Calculations on Pd2Ag8Au [C2/m, monoclinic] with DFT-r2SCAN yield an EFG V_zz (Pd) of 1.17 ×10²¹ V/m², a palladium electric field gradient (EFG) asymmetry parameter of 0.11, a magnitude of C_Q(Pd) of 18.7 MHz and a highest pure quadrupole resonance frequency of palladium of 5.61 MHz.

Calculations on BaSr2CaPt [P4/mmm, tetragonal] with DFT-r2SCAN yield an EFG V_zz (Ba) of -7.37 ×10²¹ V/m², a barium electric field gradient (EFG) asymmetry parameter of 0.00, a magnitude of C_Q(Ba) of 42.0 MHz, a highest pure quadrupole resonance frequency of barium of 21.0 MHz, an EFG V_zz (Sr) of -7.53 ×10²¹ V/m² and a strontium electric field gradient (EFG) asymmetry parameter of 0.04.

With r²SCAN+rVV10, we obtain for ScPSe2S2 [P-1, triclinic] an EFG V_zz (Sc) of 1.68 ×10²¹ V/m², a scandium electric field gradient (EFG) asymmetry parameter of 0.65, a magnitude of C_Q(Sc) of 8.92 MHz, a highest pure quadrupole resonance frequency of scandium of 1.83 MHz, an EFG V_zz (P) of -1.23 ×10²¹ V/m² and a phosphorus electric field gradient (EFG) asymmetry parameter of 0.23.

With r²SCAN+rVV10, we obtain for KTlPaI6 [P-31c, trigonal] an EFG V_zz (I) of 14.8 ×10²¹ V/m², an iodine electric field gradient (EFG) asymmetry parameter of 0.57, a magnitude of C_Q(I) of 246 MHz and a highest pure quadrupole resonance frequency of iodine of 69.7 MHz.